{"formula": "Cu9In4 with Zn on 8 of 16 In sites", "xc": "DFT (r2SCAN)", "remark": "it fails the test of stability", "volume change on formation from the elements [%]": -5.80, "enthalpy of formation [eV/atom]": -0.0403, "ΔE vs. competing phases [eV/atom]": 0.012}
{"formula": "Cu₃Sb in which cobalt replaces 4 of 18 copper atoms", "xc": "DFT (r2SCAN)", "remark": "it fails the test of stability", "volume change on formation from the elements [%]": -13.1, "enthalpy of formation [eV/atom]": 0.138, "ΔE vs. competing phases [eV/atom]": 0.19}
{"formula": "Cu₉In₄ in which aluminum replaces 6 of 16 indium atoms", "xc": "DFT (r2SCAN)", "remark": "it fails the test of stability", "volume change on formation from the elements [%]": -7.67, "enthalpy of formation [eV/atom]": -0.1003, "ΔE vs. competing phases [eV/atom]": 0.011}
{"formula": "Ni₃Al in which palladium replaces 3 of 15 nickel atoms", "xc": "DFT (r2SCAN)", "volume change on formation from the elements [%]": -6.44, "enthalpy of formation [eV/atom]": -0.4362, "ΔE vs. competing phases [eV/atom]": 0.0494}
{"formula": "CuAl₂:Zn,Sb (4 Zn_Cu per 8 Cu sites, 2 Sb_Al per 16 Al sites)", "xc": "DFT (r2SCAN)", "remark": "it fails the test of stability", "volume change on formation from the elements [%]": -0.573, "enthalpy of formation [eV/atom]": 0.0263, "ΔE vs. competing phases [eV/atom]": 0.16}
{"formula": "Ni₁₃In₉:Cu,Bi (5 Cu_Ni per 13 Ni sites, 4 Bi_In per 9 In sites)", "xc": "DFT (r2SCAN)", "remark": "it fails the test of stability", "volume change on formation from the elements [%]": -13.52, "enthalpy of formation [eV/atom]": 0.0473, "ΔE vs. competing phases [eV/atom]": 0.1484}
{"formula": "Cu₅Zn₈ in which silver replaces 4 of 10 copper atoms", "xc": "DFT (r2SCAN)", "volume change on formation from the elements [%]": -2.45, "enthalpy of formation [eV/atom]": -0.0848, "ΔE vs. competing phases [eV/atom]": 0.0041}
{"formula": "Cu₁₀Sn₃:Pd,Al (2 Pd_Cu per 20 Cu sites, 1 Al_Sn per 6 Sn sites)", "xc": "DFT (r2SCAN)", "volume change on formation from the elements [%]": -7.35, "enthalpy of formation [eV/atom]": -0.0944, "ΔE vs. competing phases [eV/atom]": 0.037}
{"formula": "NiAl3 with Pb on 2 of 24 Al sites", "xc": "DFT (r2SCAN)", "remark": "it fails the test of stability", "volume change on formation from the elements [%]": -3.13, "enthalpy of formation [eV/atom]": -0.316, "ΔE vs. competing phases [eV/atom]": 0.095}
{"formula": "PdSn₃ phase", "xc": "DFT (r2SCAN)", "volume change on formation from the elements [%]": -5.93, "enthalpy of formation [kJ/mol]": -116.0, "ΔE vs. competing phases [kJ/mol]": 5.6}
{"formula": "Ni₃Sn₂:Au,Al (6 Au_Ni per 12 Ni sites, 4 Al_Sn per 8 Sn sites)", "xc": "DFT (r2SCAN)", "remark": "it fails the test of stability", "volume change on formation from the elements [%]": -4.69, "enthalpy of formation [eV/atom]": -0.279, "ΔE vs. competing phases [eV/atom]": 0.089}
{"formula": "Au₇Ga₂:Cu,In (2 Cu_Au per 21 Au sites, 2 In_Ga per 6 Ga sites)", "xc": "DFT (r2SCAN)", "volume change on formation from the elements [%]": -4.89, "enthalpy of formation [eV/atom]": -0.0866, "ΔE vs. competing phases [eV/atom]": 0.029}
{"formula": "Ag₉In₄ in which zinc replaces 2 of 16 indium atoms", "xc": "DFT (r2SCAN)", "volume change on formation from the elements [%]": -5.51, "enthalpy of formation [eV/atom]": -0.0530, "ΔE vs. competing phases [eV/atom]": -0.0016}
{"formula": "Au₅Sn in which gallium replaces 1 of 4 tin atoms", "xc": "DFT (r2SCAN)", "volume change on formation from the elements [%]": -3.89, "enthalpy of formation [eV/atom]": -0.0298, "ΔE vs. competing phases [eV/atom]": 0.0365}
{"formula": "AuPb₂ in which cobalt replaces 2 of 8 gold atoms", "xc": "DFT (r2SCAN)", "remark": "it fails the test of stability", "volume change on formation from the elements [%]": -2.36, "enthalpy of formation [eV/atom]": 0.0273, "ΔE vs. competing phases [eV/atom]": 0.089}
{"formula": "Ni3Sn2 with Au on 3 of 12 Ni sites and Zn on 4 of 8 Sn sites", "xc": "DFT (r2SCAN)", "remark": "it fails the test of stability", "volume change on formation from the elements [%]": -5.49, "enthalpy of formation [eV/atom]": -0.174, "ΔE vs. competing phases [eV/atom]": 0.065}
{"formula": "Au₅Zn₈:Ni,Sb (2 Ni_Au per 10 Au sites, 3 Sb_Zn per 16 Zn sites)", "xc": "DFT (r2SCAN)", "remark": "it fails the test of stability", "volume change on formation from the elements [%]": -2.29, "enthalpy of formation [eV/atom]": -0.1017, "ΔE vs. competing phases [eV/atom]": 0.1028}
{"formula": "Cu3Sn with Pt on 3 of 30 Cu sites and Bi on 2 of 10 Sn sites", "xc": "DFT (r2SCAN)", "remark": "it fails the test of stability", "volume change on formation from the elements [%]": -9.35, "enthalpy of formation [eV/atom]": -0.0276, "ΔE vs. competing phases [eV/atom]": 0.095}
{"formula": "Pd13Ga5", "xc": "DFT (r2SCAN)", "volume change on formation from the elements [%]": -9.01, "enthalpy of formation [kJ/mol]": -985.0, "ΔE vs. competing phases [kJ/mol]": -7.6, "elastic modulus [GPa]": 143.800, "B [GPa]": 168.5, "modulus of rigidity [GPa]": 52.9}
{"formula": "PtAl₂ phase", "xc": "DFT (r2SCAN)", "volume change on formation from the elements [%]": 9.19, "enthalpy of formation [kJ/mol]": -279.6, "ΔE vs. competing phases [kJ/mol]": -8.7}
{"formula": "Au5Sn with In on 1 of 4 Sn sites", "xc": "DFT (r2SCAN)", "volume change on formation from the elements [%]": -4.38, "enthalpy of formation [eV/atom]": -0.0445, "ΔE vs. competing phases [eV/atom]": 0.0276}
{"formula": "AuAl in which silver replaces 1 of 12 gold atoms", "xc": "DFT (r2SCAN)", "volume change on formation from the elements [%]": 2.57, "enthalpy of formation [eV/atom]": -0.372, "ΔE vs. competing phases [eV/atom]": 0.026}
{"formula": "Au₂Al phase", "xc": "DFT (r2SCAN)", "volume change on formation from the elements [%]": -3.06, "enthalpy of formation [kJ/mol]": -92.04, "ΔE vs. competing phases [kJ/mol]": -3.09, "elastic modulus [GPa]": 102.600, "B [GPa]": 136.8, "modulus of rigidity [GPa]": 37.3}
{"formula": "Cu₆Sn₅:Ni,Al (4 Ni_Cu per 12 Cu sites, 5 Al_Sn per 10 Sn sites)", "xc": "DFT (r2SCAN)", "remark": "it fails the test of stability", "volume change on formation from the elements [%]": -2.69, "enthalpy of formation [eV/atom]": -0.1923, "ΔE vs. competing phases [eV/atom]": 0.1140}